We ran r²SCAN on VCu2 (Immm) and found that its unit cell volume (6 atoms) is 71.77 Å³ and its volume per atom is 11.96 Å³.
When Li6AuSn (R-3m) is calculated with r²SCAN+rVV10, the unit cell volume (hexagonal axes) is 394.6 Å³ and the number of formula units Z is 3.
We ran CHGNet 0.3.0 (machine-learned potential) on ε-iron monosilicide and found that its unit cell volume (Z = 4) is 87.49 Å³.
When Sb4SeTe5 (P2/m) is calculated with MACE-MPA-0+D3(BJ) (machine-learned potential), the unit cell volume is 306.3 Å³ and the number of formula units Z is 1.